First-principles data

Within DFT (LDA), the Se_Sb[0] defect (6-fold site) in a sheet of BiSb2GaSe6 (20-atom simulation cell) (remark: doubtful) is found to have a work function of 5.68 eV. Within DFT-r2SCAN, the (111) facet of cubic HfNiIrAl (space group F-43m) (Hf termination above Ir) is found to have a work function of 2.85 eV. The (01-15) surface of Fe4CoAl2 (space group R-3m) was studied in DFT-r2SCAN, where its work function equals 3.92 eV. Within DFT-r2SCAN, the (100) facet of tetragonal TiNbAu (space group P4/nmm) (thickness t = 8.3 Å) is found to have a work function of 3.75 eV. The (001) facet of monoclinic TaNb4C4 (space group C2/m) was studied in r2SCAN+rVV10, where its work function equals 3.45 eV. The (102) facet of tetragonal ZrPtZn5 (space group P4/mmm) was studied in DFT-r2SCAN, where its work function equals 4.19 eV. Within r2SCAN+rVV10, the (01-12) facet of rhombohedral Hg4ZnTe5 (space group R3m) (Hg termination above Te, Hg, Te and Zn) is found to have a work function of 4.04 eV. Within DFT (LDA), the (10-10) facet of trigonal Mg3RhPt2 (space group P-3m1) (thickness t = 11.4 Å) is found to have a work function of 4.36 eV. The (20-1) facet of monoclinic Fe3Ge4 (space group C2/m) (Ge termination above Ge and Fe) was studied in DFT-r2SCAN, where its work function equals 4.58 eV. Within DFT-r2SCAN, the (10-11) facet of rhombohedral WMo3 (space group R-3m) (WMo termination above 2 Mo) is found to have a work function of 4.21 eV. Within r2SCAN+rVV10, the (101) facet of tetragonal Y5AgTe4 (space group I4/m) (half a plane of Y termination above Te and Y) is found to have a work function of 3.26 eV. The (111) facet of cubic LiB6 (space group Pm-3m) was studied in DFT-r2SCAN, where its work function equals 5.60 eV. The (112) facet of tetragonal NbPd6Ag (space group P4/mmm) was studied in DFT-r2SCAN, where its work function equals 4.86 eV. The (101) facet of tetragonal Sc4Mg3Ni (space group P4/mmm) (Sc termination above Sc) was studied in DFT-r2SCAN, where its work function equals 3.30 eV. Within DFT-r2SCAN, the (10-14) facet of rhombohedral NaSnS2 (space group R-3m) (NaSnS2 termination above NaSnS2) is found to have a work function of 4.26 eV. Within DFT-r2SCAN, the (01-12) facet of rhombohedral Fe3CoSi4 (space group R3) (half a plane of Si termination above Si, FeSi and Fe) is found to have a work function of 4.84 eV. Within DFT-r2SCAN, the (10-2) facet of monoclinic Sr6Zn2N (space group P21/c) (Sr termination above Sr and Zn) is found to have a work function of 2.81 eV. The (111) facet of cubic Sc6Mg2N (space group Fm-3m) (Sc3Mg termination above N) was studied in DFT-r2SCAN, where its work function equals 4.02 eV. Within WC, a thin film exposing the (001) face of MgZrSb (approximately 7 Å thick, indexed in the ordered unit cell, with Zn on the outermost Mg sites) is found to have a work function of 4.38 eV. Within r2SCAN+rVV10, the (0001) facet of trigonal SbSe2 (space group P-3m1) is found to have a work function of 5.45 eV. The (01-12) surface of LiFe6Ge4 (space group R-3m) (ending in Li over Fe) was studied in DFT-r2SCAN, where its work function equals 3.80 eV. A 2D sheet of monoclinic HfZr2STe5 (space group Cm) (number of layers: 2) was studied in optB88-vdW (remark: doubtful), where its work function equals 5.06 eV. The (10-11) facet of rhombohedral MgB (space group R-3m) (Mg termination above B) was studied in DFT-r2SCAN, where its work function equals 3.21 eV. The (010) facet of monoclinic Li4(O2)3 (space group Cc) (O (out of 3 O) termination above 2 O, O, 2 Li, 2 Li, O, 2 O, 3 O, 2 Li, 2 Li, 3 O, 2 O, O, 2 Li, 2 Li, O, 2 O, 3 O and 2 Li) was studied in DFT-r2SCAN, where its work function equals 5.71 eV.